La<sub>4</sub>SiBiTe<sub>2</sub> (P2/m, no. 10)
functional: r2SCAN+rVV10
electronic DOS at the Fermi energy: 0.31 per eV per atom

Rh<sub>3</sub>Zn (Imm2, no. 44)
functional: rMS-RPBEl
calculated energy gap: 0.00 eV

ScHf<sub>4</sub>N<sub>5</sub> (I4/m, no. 87)
functional: r²SCAN
bulk modulus B: 270 GPa

W3MoO12 (I4mm), +2% biaxial strain in the (110) plane
functional: PBE0
calculated E<sub>g</sub>^dir: 2.136 eV

Hf<sub>3</sub>CSb (Cmcm, no. 63)
functional: linear response in r2SCAN
total EPC strength: 0.40

Sc2O3 (Ia-3), In migration by the vacancy mechanism, bixbyite, on Sc's site, paired with a vacancy of Sc, charge -3
functional: r²SCAN
three-dimensional migration energy: 2.40 eV
energy of the highest saddle point for an impurity jump: 2.25 eV

Mg<sub>2</sub>Cd<sub>2</sub>TeSe<sub>3</sub> (C2, no. 5), Al at the Mg position (Al<sub>Mg</sub>)
functional: HSE06
(+1/0) level relative to the valence band maximum: 2.35 eV
(+1/0) level's depth below the conduction band minimum: 0.04 eV

Sr2MgUO6 (P2_1/c)
functional: r²SCAN
average volume per atom: 13.8 Å^3/atom

ZnCrAsO<sub>6</sub> (P4<sub>2</sub>nm, no. 102)
functional: r2SCAN with spin–orbit coupling
magnetization due to electron spin: 0.14 T

Ni15PtZn4 (P4/mmm)
functional: r²SCAN
maximum ρλ over the transport axes: 16.9 ×10⁻¹⁶ Ω m²
transport spin polarisation: 49 %

GeS<sub>1−x</sub>Se<sub>x</sub> (x = 0.625) (Pnma, no. 62), randomly mixed alloy
functional: r2SCAN+rVV10
avg. NN spacing (Ge–S): 2.43 angstrom
avg. NN spacing (Ge–Se): 2.56 angstrom

Zn3CoO4 (Pmn21)
functional: r2SCAN+U
V<sub>zz</sub>(Co): -0.38 ×10²¹ V/m²
EFG asymmetry parameter η at the Co site: 0.08
magnitude of C<sub>Q</sub>(Co): 3.87 MHz
highest Co NQR frequency: 0.828 MHz